{"formula": "GdMgRh2", "sg": "Fm-3m", "xc": "PBE", "net magnetic moment [μB/formula unit]": 0.00}
{"formula": "Zr2Ta2CoIrSi4", "sg": "C222", "xc": "BLYP", "remark": "another spin order may be lower", "net magnetic moment [μB/formula unit]": 1.17}
{"formula": "CaNiAs", "sg": "P-6m2", "xc": "r²SCAN", "net magnetic moment [μB/formula unit]": 0.00}
{"formula": "Al2S3", "sg": "Imm2", "xc": "r2SCAN+rVV10", "net magnetic moment [μB/formula unit]": 0.00}
{"formula": "Hf2Mn3Ge", "sg": "P63/mmc", "xc": "r²SCAN", "net magnetic moment [μB/formula unit]": 0.00}
{"formula": "CaY8Mn7O24", "sg": "P-1", "xc": "r2SCANh", "net magnetic moment [μB/formula unit]": 27.00}
{"formula": "FeNbO4", "sg": "Cmmm", "xc": "PBE+rVV10L", "net magnetic moment [μB/formula unit]": 0.00}
{"formula": "SbAsCl2F6", "sg": "Pmmn", "xc": "r2SCAN+D4", "net magnetic moment [μB/formula unit]": 0.00}
{"formula": "La3ZnIn3", "sg": "C2/m", "xc": "r²SCAN", "net magnetic moment [μB/formula unit]": 0.4}
{"formula": "Zn2Ti3O8", "sg": "P63mc", "xc": "r2SCANh", "net magnetic moment [μB/formula unit]": 0.00}
{"formula": "CuIn3Se5", "sg": "P1", "xc": "r²SCAN", "net magnetic moment [μB/formula unit]": 0.00}
{"formula": "V2MoSe6", "sg": "P-31m", "xc": "r2SCAN+rVV10", "net magnetic moment [μB/formula unit]": 0.00}